Calculated properties

## Au5Zn4Ga (space group P4/mmm, #123)
r²SCAN results
unscreened Drude plasma energy: 8.10 eV
minimum principal-axis bare plasma energy ħω_p,min: 7.87 eV
energy of the lowest plasmon mode: 11.70 eV
Q_LSP (−ε′/ε″) at 633 nm: 0.94
absorptance averaged over the solar spectrum in the opaque limit: 19 %
T_lum (film thickness 10 nm): 20 %

## HgZnTe2 (space group Pmn21)
r²SCAN with spin–orbit coupling results
remark: The undoped crystal's own electrons and holes change the coefficient by 10 μV/K or more up to 10¹⁸ per cm³ at 600 K and up to 10¹⁹ at 900 K, and the second set's often at heavier doping and lower temperature too. Those values, of which some even have their sign reversed, hang on the gap, and on giving electrons and holes the same relaxation time. r2SCAN usually makes a gap too narrow. HSE06 gives these bands a gap of 0.69 eV
intrinsic thermopower at 300 K with a scattering rate proportional to the density of states: -514 uV/K
intrinsic thermopower at 600 K with a scattering rate proportional to the density of states: -247 uV/K
intrinsic thermopower at 900 K with a scattering rate proportional to the density of states: -163 uV/K

## Sc3S4 (space group C2/m)
r²SCAN results
single-axis rms displacement u_rms (Sc, 298 K): 0.083 Å
single-axis rms displacement u_rms (S, 298 K): 0.080 Å

## SrTa2As2O11 (space group Cm, #8), on the lattice of SrTa2V2O11
r²SCAN results
conduction-band effective mass: 0.67 mₑ

## SrBiF7 (space group P21/m, #11)
r²SCAN results
heat of formation: -2.80 eV atom⁻¹

## TaNb2Ir (space group P42/mmc, #131)
r²SCAN results
theoretical band gap: 0.00 eV

## pyrochlore calcium pyrotantalate
v2-sregTM results
theoretical band gap: 2.59 eV

## Sn5GeSi4C2 (space group Cm, #8)
r²SCAN results
mean atomic volume: 21.8 A^3/atom

## Cd5HgS2Se4 (space group P3, #143)
r²SCAN results
cell parameter a: 7.419 Å
unit cell dimension c: 6.992 Å

## MnFeS2 (space group P-4m2, #115), free-standing 2D crystal, 2 layers
r²SCAN+D3(BJ) results
net magnetic moment μ: 1.83 μ_B/atom

## Mn4GeSe8 (space group F-43m, #216)
r²SCAN results
Mn-3d N(E_F) per eV per Mn atom: 0.29
Ge-4s N(E_F) per eV per Ge atom: 0.17
Ge-4p N(E_F) per eV per Ge atom: 0.12
Se-4p N(E_F) per eV per Se atom: 0.36

## 1T-titanium ditelluride (space group P-3m1, #164)
r²SCAN+D3(BJ) results
cell parameter a: 3.781 Å
unit cell dimension c: 6.538 Å
ρ: 6.218 g/cm³
mean NN distance: 2.760 Å
shortest Te nearest-neighbour distance: 2.760 Å
longest center-to-vertex distance in the Te coordination polyhedron: 2.760 Å
measured: a = 3.757 Å (CdI2 type), density = 6.28 g/cm³

## Ag2MnSe3 (space group C2/c, #15)
r²SCAN results
net magnetic moment μ: 0.57 μ_B/atom

## Hf2FeGa (space group P4/mmm, #123)
r²SCAN results
unscreened Drude plasma energy: 2.86 eV
minimum principal-axis bare plasma energy ħω_p,min: 1.86 eV
energy of the lowest plasmon mode: 17.57 eV
absorptance averaged over the solar spectrum in the opaque limit: 46 %
T_lum (film thickness 10 nm): 17 %
hyperbolic bandwidth: 0.00 eV

## CaIrSn (space group P4/nmm, #129), at 3 GPa
GGA-PBEsol results
minimum optical phonon frequency ω_min at the Γ point (imaginary modes negative): 88.57 cm-1

## Ba2LaTaO6 (space group C2/m, #12), magnesium on the lanthanum site
r²SCAN with HSE06 band edges results
emission FWHM at 300 K for electron capture in charge state 0: 0.66 eV

## K2InCl4F (space group P4/mmm, #123)
r²SCAN+rVV10 results
remark: has imaginary modes; without LO-TO splitting
ω_max(Γ): 484 cm-1

## holmium oxysulfate (space group C2/c, #15), at 600 K
r²SCAN results
ω at 50% κ_ph accumulation (100 nm grains): 89 cm-1
ω at 90% κ_ph accumulation (100 nm grains): 525 cm-1

## Sc4As3S (space group Cmmm, #65), on the lattice of Sc4P3S
HSE results
N(E) within ~0.2 eV of E_F: 0.174 states/eV per atom

## SrPtWO6 (space group P312, #149), at 600 K
r²SCAN results
a-axis lattice thermal conductivity: 2.9 W/m-K
phonon thermal conductivity along b: 2.9 W/m-K
lattice thermal conductivity along the c axis: 1.5 W/m-K

## Tl3AsPo3 (space group R3m, #160)
r²SCAN+rVV10 results
electric field gradient V_zz at Tl: 8.91 ×10²¹ V/m²
asymmetry parameter η of the Tl EFG tensor: 0.42
electric field gradient V_zz at As: -9.77 ×10²¹ V/m²
asymmetry parameter η of the As EFG tensor: 0.00
abs(C_Q) for As: 73.5 MHz
highest As NQR frequency: 36.8 MHz

## Sr3NTe (space group Cmcm)
r²SCAN results
rigidity modulus: 16 GPa
E: 40 GPa

## trigonal Li2CeN2(10-11) covered by c-BN(110)
r²SCAN+rVV10 results
work of separation W_sep: 1.15 J m-2
smallest cross-interface atomic separation: 1.45 Å
interfacial dipole: 2.56 eV

## CrN (space group Cmcm)
HSE results
theoretical band gap: 2.46 eV

## ScZr3Sb2 (space group I4mm, #107)
r²SCAN results
theoretical band gap: 0.00 eV

## Y2Ir5InGa2 (space group P4/mbm, #127)
r²SCAN results
Y-4d N(E_F) per eV per Y atom: 0.29
Ir-5d N(E_F) per eV per Ir atom: 0.43
In-5s N(E_F) per eV per In atom: 0.038
In-5p N(E_F) per eV per In atom: 0.34
Ga-4s N(E_F) per eV per Ga atom: 0.027
Ga-4p N(E_F) per eV per Ga atom: 0.22

## BaMg3Zn2 (space group P6/mmm, #191)
r²SCAN results
ε_2^inter(0.5 eV): 148
ε_2^inter(0.75 eV): 59
ε_2^inter(1 eV): 45
ε_2^inter(1.25 eV): 40
ε_2^inter(1.5 eV): 26
ε_2^inter(2 eV): 12

## full-Heusler Fe2TiGe, at 300 K
r²SCAN results
cubic anharmonicity of the forces at classical thermal amplitudes as a percentage of the harmonic term: 10
percent of heat-carrying phonon scattering due to four-phonon processes: 9
percentage contribution of tunneling to thermal conductivity: 0.00

## P41212 TeO2(110) on R-3m RbLaSe2(0001), fit 2
r²SCAN+rVV10 with HSE06 band edges results
valence band offset (TeO2 relative to RbLaSe2): -1.36 eV
conduction band offset (TeO2 relative to RbLaSe2): -0.101 eV

## NiPdAu2In8 (space group I4/mmm, #139), on the lattice of NiPdAu2Sn8
r²SCAN results
minimum optical phonon frequency ω_min at the Γ point (imaginary modes negative): 56.49 cm-1

## chalcopyrite zinc silicon arsenide, aluminum on the zinc site
HSE results
remark: further charges may be stable
ε(+/0) − E_v: 1.74 eV
E_c − ε(+/0): 0.03 eV

## AgMn2Te4 (space group Fd-3m, #227)
r²SCAN+rVV10 results
spontaneous magnetization: 0.43 T
degree of spin polarisation at the Fermi energy: 82 %